DFT results

DFT (r2SCAN) predicts that Cs2RbGaOS2 (P21/c) has a volume of the conventional unit cell (28 atoms) of 849.0 Å³.
PET-MAD-S 1.6 (machine-learned potential) predicts that orthorhombic SrF₂ (Pnma) has a volume of the conventional unit cell of 177.0 Å³, a number of formula units Z of 4 and a volume per atom of 14.75 Å³.
r2SCAN+SOC gives TaMo3CN (Imm2) a volume of the conventional unit cell of 149.0 Å³ and a number of atoms in the cell of 12.
DFT (r2SCAN) gives ZrIr (Cmcm) a volume of the conventional unit cell of 292.6 Å³, a number of atoms in the cell of 16 and a volume per atom of 18.29 Å³.